{"compound": "Bi2CdO4", "space_group": "I4_1/amd, #141", "method": "r2SCAN", "distance between the nearest bismuth and oxygen atoms [angstrom]": 2.06, "distance between the nearest cadmium and oxygen atoms [angstrom]": 2.25}
{"compound": "Si2V3W3", "space_group": "R32, #155", "method": "r2SCAN", "cell volume per atom [A^3/atom]": 13.7}
{"compound": "CeAu2Si2", "space_group": "I4/mmm", "method": "r2SCAN", "magnitude of ms(Ce) with SOC [μB]": 0.89}
{"compound": "CsH3Zn", "space_group": "P2_1/c, #14", "method": "r2SCAN", "magnitude of CQ(Zn) [MHz]": 31.2, "highest nuclear quadrupole resonance frequency of zinc [MHz]": 8.64}
{"compound": "ordered Si0.125Ge0.875", "space_group": "R3, #146", "method": "TPSS", "calculated band-gap energy [eV]": 0.00}
{"compound": "AlNi2Si3", "space_group": "I-42d, #122", "method": "r2SCAN", "crystallographic density Dx [g cm⁻³]": 4.78, "energy relative to competing phases [meV atom⁻¹]": -23, "cohesive energy [eV atom⁻¹]": 4.96, "density of states at the Fermi level [per eV per atom]": 0.17}
{"compound": "Ga5Pd2Y", "space_group": "Immm, #71", "method": "r2SCAN", "cell volume per atom [A^3/atom]": 17.6}
{"compound": "Ca2Ge", "space_group": "Pnma", "system": "interstitial Li", "method": "r2SCAN with HSE06 band edges", "charge-state transition level (+1/0) referenced to the VBM [eV]": 0.73, "charge-state transition level (+1/0) under the CBM [eV]": 0.01}
{"compound": "Cs2NaVS4", "space_group": "P21/m", "method": "r2SCAN+rVV10", "cell volume per atom [A^3/atom]": 30.1}
{"compound": "Sr3TeO6", "space_group": "R-3", "method": "r2SCAN", "K0 [GPa]": 106}
{"compound": "chalcopyrite BeSiAs2", "space_group": "I-42d", "method": "HSEsol", "high-frequency dielectric constant": 9.33, "min. optical phonon freq. (Γ point) [1/cm]": 125, "highest Γ-point phonon frequency including LO–TO splitting [1/cm]": 575}
{"compound": "EuNpO4", "space_group": "C2/c, #15", "method": "r2SCAN+U", "ΔE_hull [meV atom⁻¹]": 0.0, "crystallographic density Dx [g cm⁻³]": 9.35}
{"compound": "RhRuF6", "space_group": "R-3", "method": "r2SCAN", "m*_DOS (electrons) [m_e]": 19, "conduction-band effective DOS at room temperature [per cm³]": 2e+21, "energy separation to the next conduction band of the same spin [eV]": 0.38, "hole effective mass mp* [m_e]": 4.8, "valence-band density-of-states effective mass [m_e]": 8.4, "VB effective density of states at room temperature [per cm³]": 6.1e+20}
{"compound": "Sr2YZn6", "space_group": "P6/mmm", "method": "r2SCAN", "imaginary dielectric function ε2 (interband only) at 3 eV": 4.0, "imaginary dielectric function ε2 (interband only) at 5 eV": 5.3}
{"compound": "AlLa3S7Zn", "space_group": "P6_3, #173", "system": "Zr_La, at the allowed chemical potentials that minimize its formation energy", "method": "r2SCAN with HSE06 band edges", "remark": "further charges may be stable", "defect formation energy ΔHD,q (q = +1, EF = EV) [eV]": -0.46, "defect formation energy ΔHD,q (q = 0, EF = EV) [eV]": 1.83}
{"compound": "sodium indate", "space_group": "R-3m, #166", "method": "optB88-vdW", "cell volume per atom [A^3/atom]": 12.6}